DFT results

crystal, symmetry, method, remark, result
Ca2Al3Ge, R-3m, r2SCAN, -, "conventional cell volume (hexagonal axes, 18 atoms) 371.9 Å³"
wurtzite AlN, No. 186, CHGNet 0.3.0 (machine-learned potential), -, volume of the conventional unit cell 42.50 Å³; number of atoms in the cell 4; volume per atom 10.62 Å³
Zr2Pt3Si4, No. 64, SevenNet-l3i5 (machine-learned potential), -, volume of the conventional unit cell (Z = 4) 574.0 Å³
C4H12Pb, No. 62, r2SCAN+D3(BJ), -, unit cell volume (68 atoms) 679.7 Å³
CaPbTi2O6, No. 25, MACE-MPA-0 (machine-learned potential), doubtful: it relaxed to a cell whose proportions differ from the given one's by over 8%, unit cell volume (10 atoms) 138.0 Å³
Pd2Si, P-62m, PET-OMat-S (machine-learned potential), -, unit cell volume 129.6 Å³; number of formula units Z 3
Ca4PNBr2, No. 10, r2SCAN, -, unit-cell volume 190.0 Å³; number of formula units Z 1; volume per atom 23.75 Å³
Sr3Sb2Te2S4, No. 166, r2SCAN+rVV10, -, cell volume V (hexagonal axes) 945.1 Å³; number of formula units Z 3